K2BrF8 (C2/m) by r²SCAN + spin-orbit coupling → magnetic anisotropy constant K 0.015 MJ/m³, MAE 0.0094 meV per magnetic atom, spin magnetization 0.06 T
Co3Pt12Cu (P4/mmm, #123) by r²SCAN + spin-orbit coupling → magnetic anisotropy constant K 0.28 MJ/m³, MAE 0.13 meV per magnetic atom, spin magnetization 0.48 T
TlSnVI6 (P312, #149) by r²SCAN + spin-orbit coupling → magnetic anisotropy constant K 1.26 MJ/m³, MAE 2.8 meV per magnetic atom
Cr2AlB2 (P4/mbm, #127) by r²SCAN + spin-orbit coupling → magnetic anisotropy constant K 0.21 MJ/m³, MAE 0.030 meV per magnetic atom
Hf3Mn2Ga6 (Pmmn) by r²SCAN + spin-orbit coupling → magnetic anisotropy constant K 1.00 MJ/m³, MAE 0.57 meV per magnetic atom
Fe5Co6Al (Immm, #71) by r²SCAN + spin-orbit coupling → magnetic anisotropy constant K 0.17 MJ/m³, MAE 0.013 meV per magnetic atom, magnetic anisotropy field HK 0.20 T, magnetic hardness parameter κ 0.22, theoretical limit of the magnetic energy product (BH)_max 307 kJ/m³, spin magnetization 2.10 T
MnV2O6 (C2/m, #12) by r²SCAN + spin-orbit coupling → magnetic anisotropy constant K 0.027 MJ/m³, MAE 0.019 meV per magnetic atom, spin magnetization 0.50 T
FePd4Au3 (P4/mmm, #123) by r²SCAN + spin-orbit coupling → magnetic anisotropy constant K -0.68 MJ/m³, MAE -0.53 meV per magnetic atom, spin magnetization 0.38 T
Zr4MnNi (I422, #97) by r²SCAN + spin-orbit coupling → magnetic anisotropy constant K -0.76 MJ/m³, MAE -0.55 meV per magnetic atom
CaNi12 (I4/mmm, #139) by r²SCAN + spin-orbit coupling → magnetic anisotropy constant K 0.37 MJ/m³, MAE 0.030 meV per magnetic atom, magnetic anisotropy field HK 1.6 T, magnetic hardness parameter κ 1.15, theoretical limit of the magnetic energy product (BH)_max 69 kJ/m³, spin magnetization 0.59 T
Y2MnGa3 (P6_3/mmc, #194) by r²SCAN + spin-orbit coupling → magnetic anisotropy constant K 0.16 MJ/m³, MAE 0.12 meV per magnetic atom, magnetic anisotropy field HK 1.2 T, magnetic hardness parameter κ 1.29, theoretical limit of the magnetic energy product (BH)_max 24 kJ/m³, spin magnetization 0.35 T
RhPd12Cu3 (P4/mmm) by r²SCAN + spin-orbit coupling → magnetic anisotropy constant K -0.18 MJ/m³, MAE -0.25 meV per magnetic atom, spin magnetization 0.19 T
KFeCr2O8 (C2/m) by r²SCAN + spin-orbit coupling → magnetic anisotropy constant K 0.058 MJ/m³
CrTeSe4 (P2/m, #10) by r²SCAN + spin-orbit coupling → magnetic anisotropy constant K 0.67 MJ/m³, MAE 0.60 meV per magnetic atom, spin magnetization 0.18 T
Ba4MnRuO8 (Cmmm, #65) by r²SCAN + spin-orbit coupling → magnetic anisotropy constant K 0.016 MJ/m³, MAE 0.011 meV per magnetic atom
CrPd6Sb (P4/mmm, #123) by r²SCAN + spin-orbit coupling → magnetic anisotropy constant K 0.13 MJ/m³
Co4Pt3 (I4/mmm, #139) by r²SCAN + spin-orbit coupling → magnetic anisotropy constant K -3.28 MJ/m³, MAE -0.46 meV per magnetic atom, spin magnetization 1.14 T
V6FeRu (Cmmm, #65) by r²SCAN + spin-orbit coupling → magnetic anisotropy constant K 0.0076 MJ/m³, MAE 0.0049 meV per magnetic atom
Cr3RhTe8 (R-3m) by r²SCAN + spin-orbit coupling → magnetic anisotropy constant K 0.055 MJ/m³, MAE 0.036 meV per magnetic atom, spin magnetization 0.29 T
MoCrRuPt (Pmmm) by r²SCAN + spin-orbit coupling → magnetic anisotropy constant K 5.56 MJ/m³, MAE 2.0 meV per magnetic atom, magnetic anisotropy field HK 42 T, magnetic hardness parameter κ 7.96, theoretical limit of the magnetic energy product (BH)_max 22 kJ/m³, spin magnetization 0.33 T
Ti5NbCo6 (Immm, #71) by r²SCAN + spin-orbit coupling → magnetic anisotropy constant K 0.045 MJ/m³, magnetic anisotropy field HK 0.24 T, magnetic hardness parameter κ 0.51, theoretical limit of the magnetic energy product (BH)_max 43 kJ/m³, spin magnetization 0.47 T
Y2Co7 (R-3m) by r²SCAN + spin-orbit coupling → magnetic anisotropy constant K 2.72 MJ/m³, MAE 0.31 meV per magnetic atom, magnetic anisotropy field HK 7.5 T, magnetic hardness parameter κ 2.01, theoretical limit of the magnetic energy product (BH)_max 168 kJ/m³, spin magnetization 0.92 T [experiment: Y2Co7 (phase not stated): saturation moment per atom 0.822 μB]
FePt9Zn2 (P4/mmm, #123) by r²SCAN + spin-orbit coupling → magnetic anisotropy constant K 0.75 MJ/m³, MAE 0.83 meV per magnetic atom
Ca2CoRh2 (Immm, #71) by r²SCAN + spin-orbit coupling → magnetic anisotropy constant K 0.52 MJ/m³, MAE 0.32 meV per magnetic atom